At the r2SCAN+rVV10 level, TlCl (thallium(I) chloride) (#63) shows a mean atoms-in-molecules (AIM) charge on Tl of 0.72 e and a mean atoms-in-molecules (AIM) charge on Cl of -0.72 e.
According to HSE06, C8H8O4Zn (#2) has a computed Eg^dir of 5.64 eV and a computed SOC-corrected band gap of 5.64 eV.
According to HSE06 + SOC, hole carriers in GaReSi (#129) has a maximum power factor per unit relaxation time (PF/τ) at 300 K of 6.4 ×10¹⁰ W/(m K² s), a maximum power factor per unit relaxation time (PF/τ) at 600 K of 17 ×10¹⁰ W/(m K² s) and a maximum power factor per unit relaxation time (PF/τ) at 900 K of 30 ×10¹⁰ W/(m K² s).
According to r²SCAN, AuPd5Ca6 (#71) has a computed SOC-corrected band gap of 0.00 eV.
According to r2SCAN+SOC, neutral Cu in an interstitial position (Cu_{i}) in Ge2Si5C5Sn2 (#160) (42-atom cell, from the pure elements) (remark: doubtful: it includes the strain energy of another functional's geometry) has a ΔEf of 1.93 eV.
According to r²SCAN, Ga3Cu4Ca2 (#64) has a Cu–Ga nearest-neighbor distance of 2.50 Å and a Ca–Cu nearest-neighbor distance of 2.87 Å.
According to PBEsol, GaScHf6N (#156) has a compression modulus of 117 GPa.
According to r²SCAN, Sc4PAsSb2 (P2/m) has a formation energy from the elements of -1.37 eV per atom.
At the HSE06 level, the N–Zn complex (N_{O}–Zn_{Cu}) in Cu2O (copper(I) oxide) (#224) shows an association energy (positive if bound) for (N_{O}-Zn_{Cu})[0] formed from N_{O}[1-] + Zn_{Cu}[1+] of 0.93 eV.
At the r2SCAN + SOC level, mobile electrons in MoMg3O6 (#146) shows a maximum power factor per unit relaxation time (PF/τ) at 300 K of 19 ×10¹⁰ W/(m K² s), a maximum power factor per unit relaxation time (PF/τ) at 600 K of 26 ×10¹⁰ W/(m K² s) and a maximum power factor per unit relaxation time (PF/τ) at 900 K of 25 ×10¹⁰ W/(m K² s).
At the r²SCAN level, Mn11Si9N20 (#82) shows a magnetic moment per atom of 0.07 Bohr magnetons per atom.
At the r²SCAN level, VCrB4 (I-4m2) shows a mean atoms-in-molecules (AIM) charge on V of 1.32 e, a mean atoms-in-molecules (AIM) charge on Cr of 1.13 e and a mean atoms-in-molecules (AIM) charge on B of -0.61 e.